We ran r2SCAN on Sc₂Al₃F₁₅ [P6̄m2, no. 187] and found that its theoretical density is 2.12 g/cm³ and its atomization energy per atom is 5.52 eV/atom.
We ran r2SCAN on Be₃B₁₂C₂ [R3m, no. 160] and found that its theoretical density is 2.60 g/cm³, its atomization energy per atom is 5.90 eV/atom and its DOS(E_F) is 0.165 per eV per atom.
When MoNiP [Pnma] is calculated with PBE, the theoretical density is 8.29 g/cm³, the energy above the lowest-energy combination of other phases is 32 meV atom⁻¹, the atomization energy per atom is 5.39 eV/atom and the DOS(E_F) is 0.82 per eV per atom. When MoNiP (ordered Fe2P (C22) type, P-62m) is measured, the density is 8.26 g/cm³ (measured density).
When Lu₂TeS₂ [R3̄m, no. 166] is calculated with r2SCAN, the theoretical density is 6.43 g/cm³, the energy above the lowest-energy combination of other phases is 97 meV atom⁻¹ and the atomization energy per atom is 5.34 eV/atom.
When SrZnSbH [P3m1] is calculated with r2SCAN+rVV10, the theoretical density is 5.45 g/cm³, the energy above the lowest-energy combination of other phases is -95 meV atom⁻¹ and the atomization energy per atom is 2.95 eV/atom.
When BaSr₃NiO₅ [R3m, no. 160] is calculated with r2SCAN+U, the theoretical density is 5.62 g/cm³ and the energy above the lowest-energy combination of other phases is 141 meV atom⁻¹.
We ran r2SCAN on SrCa₂MnN₃ [P2₁/m, no. 11] and found that its theoretical density is 3.69 g/cm³, its energy above the lowest-energy combination of other phases is 34 meV atom⁻¹, its atomization energy per atom is 4.32 eV/atom and its DOS(E_F) is 0.26 per eV per atom.
When Sc₇NI₁₂ [R3̄, no. 148] is calculated with r2SCAN+rVV10, the theoretical density is 5.00 g/cm³, the energy above the lowest-energy combination of other phases is 23 meV atom⁻¹, the atomization energy per atom is 3.97 eV/atom and the DOS(E_F) is 0.30 per eV per atom.
When AlScIn₂N₄ [I4̄m2, no. 119] is calculated with r2SCAN, the theoretical density is 6.517 g/cm³, the average nearest-neighbor distance ⟨d_NN⟩ is 2.145 Å, the unit-cell edge length a is 4.520 Å, the c is 8.919 Å and the ⟨d⟩ from the Al site to its 6 NNs is 2.177 Å.
When TlFe(SO₄)₂ [R3̄, no. 148] is calculated with r2SCAN+U, the theoretical density is 4.47 g/cm³.
We ran r2SCAN on Li₃GaAl₂O₆ [Pna2₁, no. 33] and found that its theoretical density is 3.24 g/cm³, its energy above the lowest-energy combination of other phases is 6 meV atom⁻¹ and its atomization energy per atom is 5.36 eV/atom.
When TmPd₄Al [I4/mmm, no. 139] is calculated with r2SCAN, the theoretical density is 10.88 g/cm³, the energy above the lowest-energy combination of other phases is -13 meV atom⁻¹ and the DOS(E_F) is 0.20 per eV per atom.